With SevenNet-0 (machine-learned potential), we obtain for Mo₄Ni₃ [P6/mmm] a K_0 of 258 GPa. With r2SCAN+rVV10, we obtain for Y(OH)₂I [P2₁/m] a K_0 of 40 GPa. Calculations on MgTaPd₂ [P4/mmm] with r2SCAN yield a K_0 of 147 GPa. Calculations on Ta₅Mo₁₁ [Pm] with r2SCAN yield a K_0 of 252 GPa. With PBEsol, we obtain for RbKPdH₂ [I4mm] a K_0 of 18 GPa. With r2SCAN, we obtain for YFe₂AsN [Cmcm] a K_0 of 135 GPa. With PET-OMat-S (machine-learned potential), we obtain for Sc2MnFeAu8 [I4/mmm] a K_0 of 121 GPa. Calculations on C14H28N4O18S2V2 [P-1] with r2SCAN+rVV10 yield a K_0 of 24 GPa. With r2SCAN, we obtain for HfTa₄N₃ [R3̄m] a K_0 of 288 GPa. With r2SCAN, we obtain for Th₂Pd₂In [P4/mbm] a K_0 of 107 GPa. Calculations on V2Si [Pnma] with r2SCAN yield a K_0 of 202 GPa. Calculations on SnP [I4mm] with r2SCAN yield a K_0 of 66 GPa. With r2SCAN+rVV10, we obtain for Sr₃PbSe₄ [I4/mmm] a K_0 of 48 GPa. With r2SCAN, we obtain for YMgAg₄Al₂ [R3̄m] a K_0 of 83 GPa. With HSE06, we obtain for NbPd₂Al [P4/mmm] a K_0 of 189 GPa. With r2SCAN, we obtain for YNiSn [Pnma] a K_0 of 97 GPa. With r2SCAN+U+rVV10, we obtain for CoPd₂O₆ [P3̄1m] a K_0 of 81 GPa. With PBEsol, we obtain for LiCd₂AlTe₄ [I4̄2m] a K_0 of 35 GPa. Calculations on Y2Cu3Zn [Cm] with PBEsol yield a K_0 of 90 GPa. Calculations on Sr5N2Se2 [C2/m] with r2SCAN+rVV10 yield a K_0 of 49 GPa. Calculations on Sn2Se [P63/mmc] with PBEsol yield a K_0 of 51 GPa. With r2SCAN, we obtain for MgAu4Al2 [P63/mmc] a K_0 of 124 GPa. Calculations on CaIn₂Sb [P4/mmm] with PBEsol yield a K_0 of 43 GPa. Calculations on AgTe2Se4 [P-1] with r2SCAN+rVV10 yield a K_0 of 39 GPa.